Calculated properties

Crystal & Space group & System & Theory & Result \\
\hline
Mg2B2O5 & P-1 & interstitial O & r2SCAN with HSE06 band edges & spectral width of the emission at T = 300 K (e⁻ capture, initial q = -1) 1.06 eV \\
ZnCu$_{2}$O$_{4}$ & I4$_{1}$/a, tetragonal & - & r2SCAN & Pugh's ratio B/G 2.59; v$_{l}$ 5.92 km s⁻¹; transverse wave speed c$_{T}$ 2.99 km s⁻¹; v$_{m}$ 3.35 km s⁻¹; Debye temperature T$_{D}$ 469 K; minimal lattice thermal conductivity (k$_{min}$) 1.5 W/m·K \\